r2SCAN+rVV10 predicts that Ag2CdGeS4 (Pna21, No. 33) has a cell volume of 725.4 Å³ and a number of formula units Z of 4.
HSE06 gives LaScS2 (P4/mmm, No. 123) a cell volume V (4 atoms) of 87.70 Å³.
r2SCAN+rVV10 predicts that CsNb6I11 (P6322) has a cell volume V (Z = 2) of 1264 Å³.
r²SCAN gives W2TiAl (P42/mmc, No. 131) a unit-cell volume of 124.2 Å³ and a number of formula units Z of 2.
LDA predicts that Sc2Zn3Si (Fmmm, No. 69) has a unit cell volume of 759.1 Å³, a number of atoms in the cell of 48 and a volume per atom of 15.82 Å³.
PBEsol+D3(BJ) gives CaCdF4 (I41/amd) a unit cell volume (Z = 4) of 310.9 Å³.
SCAN gives VRh7 (Fm-3m, No. 225) a volume of the conventional unit cell of 430.1 Å³, a number of atoms in the cell of 32 and a volume per atom of 13.44 Å³.
HISS gives Sc2Cu9Ga (P4/mmm) a unit cell volume (Z = 1) of 167.7 Å³.